Q: What does DFT (r2SCAN) give for Ba1 Ga1 In4 in Cmcm?
A: The real part of the dielectric function at 633 nm is -17 and the imaginary part of the dielectric constant at a wavelength of 633 nm is 23.